{"compound": "Y5Sc3S8", "space_group": "R-3m", "method": "r²SCAN", "Vzz at the Sc nucleus [×10²¹ V/m²]": 0.10, "EFG asymmetry parameter η at the Sc site": 0.99, "Sc NQCC (absolute value) [MHz]": 0.513, "highest NQR transition frequency for Sc [MHz]": 0.098}
{"compound": "Rh2PtSb", "space_group": "Immm", "method": "r²SCAN", "Vzz at the Rh nucleus [×10²¹ V/m²]": 1.26, "EFG asymmetry parameter η at the Rh site": 0.20, "Vzz at the Sb nucleus [×10²¹ V/m²]": 13.8, "EFG asymmetry parameter η at the Sb site": 0.34, "Sb NQCC (absolute value) [MHz]": 181, "highest NQR transition frequency for Sb [MHz]": 53.2}
{"compound": "Rb₂BaMgF₆", "space_group": "P2₁/c", "method": "r²SCAN", "Vzz at the Rb nucleus [×10²¹ V/m²]": -2.28, "EFG asymmetry parameter η at the Rb site": 0.67, "Rb NQCC (absolute value) [MHz]": 7.35, "highest NQR transition frequency for Rb [MHz]": 3.94, "Vzz at the Ba nucleus [×10²¹ V/m²]": -2.53, "EFG asymmetry parameter η at the Ba site": 0.73}
{"compound": "CaAgZnSn2", "space_group": "I-4m2", "method": "r²SCAN", "Vzz at the Zn nucleus [×10²¹ V/m²]": -2.19, "EFG asymmetry parameter η at the Zn site": 0.00, "Zn NQCC (absolute value) [MHz]": 6.47, "highest NQR transition frequency for Zn [MHz]": 1.94, "Vzz at the Sn nucleus [×10²¹ V/m²]": 7.28, "EFG asymmetry parameter η at the Sn site": 0.23}
{"compound": "Rb₂NaIrO₆", "space_group": "Fm3̄m", "method": "r²SCAN", "Vzz at the Rb nucleus [×10²¹ V/m²]": 0.00, "Vzz at the Na nucleus [×10²¹ V/m²]": 0.00, "Vzz at the Ir nucleus [×10²¹ V/m²]": 0.00, "Vzz at the O nucleus [×10²¹ V/m²]": 3.76, "EFG asymmetry parameter η at the O site": 0.00, "O NQCC (absolute value) [MHz]": 2.33}
{"compound": "Zr6PtSe2", "space_group": "P-62m", "method": "r²SCAN", "Vzz at the Se nucleus [×10²¹ V/m²]": -3.11, "EFG asymmetry parameter η at the Se site": 0.00}
{"compound": "Ca₄AsTe₂Br", "space_group": "P2/m", "method": "r²SCAN+rVV10", "Vzz at the As nucleus [×10²¹ V/m²]": 2.96, "EFG asymmetry parameter η at the As site": 0.71, "As NQCC (absolute value) [MHz]": 22.2, "highest NQR transition frequency for As [MHz]": 12.0, "Vzz at the Br nucleus [×10²¹ V/m²]": -4.03, "EFG asymmetry parameter η at the Br site": 0.60}
{"compound": "Ba2PdPtIn4", "space_group": "Amm2", "method": "r²SCAN", "Vzz at the Pd nucleus [×10²¹ V/m²]": 7.44, "EFG asymmetry parameter η at the Pd site": 0.01, "Pd NQCC (absolute value) [MHz]": 119, "highest NQR transition frequency for Pd [MHz]": 35.6}
{"compound": "LaRhIr2Ga4", "space_group": "R-3m", "method": "r²SCAN", "Vzz at the La nucleus [×10²¹ V/m²]": 1.45, "EFG asymmetry parameter η at the La site": 0.00, "La NQCC (absolute value) [MHz]": 7.24, "highest NQR transition frequency for La [MHz]": 1.55, "Vzz at the Rh nucleus [×10²¹ V/m²]": -1.68, "EFG asymmetry parameter η at the Rh site": 0.00}
{"compound": "YSc2Pd2", "space_group": "P4/mbm", "method": "r²SCAN", "Vzz at the Y nucleus [×10²¹ V/m²]": 4.20, "EFG asymmetry parameter η at the Y site": 0.00, "Vzz at the Sc nucleus [×10²¹ V/m²]": 3.04, "EFG asymmetry parameter η at the Sc site": 0.70, "Sc NQCC (absolute value) [MHz]": 16.2, "highest NQR transition frequency for Sc [MHz]": 3.29}
{"compound": "Cu₆AuZn₂", "space_group": "C2/m", "method": "r²SCAN", "Vzz at the Zn nucleus [×10²¹ V/m²]": 0.52, "Zn NQCC (absolute value) [MHz]": 1.53, "highest NQR transition frequency for Zn [MHz]": 0.458}
{"compound": "KFe₂(HSeO₃)(SeO₃)₃", "space_group": "P2", "method": "r²SCAN+U", "Vzz at the H nucleus [×10²¹ V/m²]": 2.33, "EFG asymmetry parameter η at the H site": 0.17, "H NQCC (absolute value) [MHz]": 0.161, "highest NQR transition frequency for H [MHz]": 0.128}
{"compound": "YScNi₁₀", "space_group": "Pmmm", "method": "r²SCAN", "Vzz at the Y nucleus [×10²¹ V/m²]": 6.72, "EFG asymmetry parameter η at the Y site": 0.07, "Vzz at the Sc nucleus [×10²¹ V/m²]": 3.99, "EFG asymmetry parameter η at the Sc site": 0.03, "Sc NQCC (absolute value) [MHz]": 21.3, "highest NQR transition frequency for Sc [MHz]": 4.55}
{"compound": "CaFeAl₉", "space_group": "P6₃/mmc", "method": "r²SCAN", "Vzz at the Ca nucleus [×10²¹ V/m²]": -0.90, "EFG asymmetry parameter η at the Ca site": 0.00, "Ca NQCC (absolute value) [MHz]": 0.890, "highest NQR transition frequency for Ca [MHz]": 0.191, "Vzz at the Fe nucleus [×10²¹ V/m²]": -1.28, "EFG asymmetry parameter η at the Fe site": 0.00}
{"compound": "InSiP₃", "space_group": "Pnma", "method": "r²SCAN", "Vzz at the In nucleus [×10²¹ V/m²]": -10.6, "EFG asymmetry parameter η at the In site": 0.62, "In NQCC (absolute value) [MHz]": 198, "highest NQR transition frequency for In [MHz]": 31.9, "Vzz at the Si nucleus [×10²¹ V/m²]": 0.57, "EFG asymmetry parameter η at the Si site": 0.32}
{"compound": "ScPtCu", "space_group": "Cmcm", "method": "r²SCAN", "Vzz at the Sc nucleus [×10²¹ V/m²]": 2.23, "EFG asymmetry parameter η at the Sc site": 0.75, "Sc NQCC (absolute value) [MHz]": 11.8, "highest NQR transition frequency for Sc [MHz]": 2.39, "Vzz at the Cu nucleus [×10²¹ V/m²]": -1.43, "EFG asymmetry parameter η at the Cu site": 0.19}
{"compound": "Nb₂Rh₂Pd", "space_group": "C2/m", "method": "r²SCAN", "Vzz at the Pd nucleus [×10²¹ V/m²]": -5.94, "EFG asymmetry parameter η at the Pd site": 1, "Pd NQCC (absolute value) [MHz]": 94.8, "highest NQR transition frequency for Pd [MHz]": 25.1}
{"compound": "Ni₂PtCu₂Zn₂", "space_group": "C2/m", "method": "r²SCAN", "Vzz at the Ni nucleus [×10²¹ V/m²]": 1.38, "EFG asymmetry parameter η at the Ni site": 0.62, "Ni NQCC (absolute value) [MHz]": 5.41, "highest NQR transition frequency for Ni [MHz]": 2.88, "Vzz at the Cu nucleus [×10²¹ V/m²]": -2.45, "EFG asymmetry parameter η at the Cu site": 0.34}
{"compound": "Ca₂Zn₃GaGe₄", "space_group": "P4̄m2", "method": "r²SCAN", "Vzz at the Ca nucleus [×10²¹ V/m²]": 0.60, "EFG asymmetry parameter η at the Ca site": 0.33, "Ca NQCC (absolute value) [MHz]": 0.597, "highest NQR transition frequency for Ca [MHz]": 0.126, "Vzz at the Ga nucleus [×10²¹ V/m²]": -4.23, "EFG asymmetry parameter η at the Ga site": 0.00}
{"compound": "CrAl₄", "space_group": "I4/m", "method": "r²SCAN", "Vzz at the Cr nucleus [×10²¹ V/m²]": 2.46, "EFG asymmetry parameter η at the Cr site": 0.00, "Cr NQCC (absolute value) [MHz]": 8.92, "highest NQR transition frequency for Cr [MHz]": 4.46, "Vzz at the Al nucleus [×10²¹ V/m²]": 1.24, "EFG asymmetry parameter η at the Al site": 0.76}
{"compound": "La12Co5Sn", "space_group": "Immm", "method": "r²SCAN", "Vzz at the Sn nucleus [×10²¹ V/m²]": 4.16, "EFG asymmetry parameter η at the Sn site": 0.49}
{"compound": "K₂Na₂Eu₄Ta₂O₁₃", "space_group": "C2/c", "method": "r²SCAN", "Vzz at the K nucleus [×10²¹ V/m²]": 1.44, "EFG asymmetry parameter η at the K site": 0.63, "K NQCC (absolute value) [MHz]": 2.11, "highest NQR transition frequency for K [MHz]": 1.12, "Vzz at the Na nucleus [×10²¹ V/m²]": 0.69, "EFG asymmetry parameter η at the Na site": 0.26}
{"compound": "ZrTiZn₂", "space_group": "P4/mmm", "method": "r²SCAN", "Vzz at the Zr nucleus [×10²¹ V/m²]": -1.42, "EFG asymmetry parameter η at the Zr site": 0.00, "Zr NQCC (absolute value) [MHz]": 6.02, "highest NQR transition frequency for Zr [MHz]": 1.81, "Vzz at the Ti nucleus [×10²¹ V/m²]": 0.48, "EFG asymmetry parameter η at the Ti site": 0.00}
{"compound": "RbSb₂O₄(PO₄)", "space_group": "C2/c", "method": "r²SCAN", "Vzz at the Rb nucleus [×10²¹ V/m²]": 6.13, "EFG asymmetry parameter η at the Rb site": 0.73, "Rb NQCC (absolute value) [MHz]": 19.8, "highest NQR transition frequency for Rb [MHz]": 10.7, "Vzz at the P nucleus [×10²¹ V/m²]": 1.04, "EFG asymmetry parameter η at the P site": 0.86}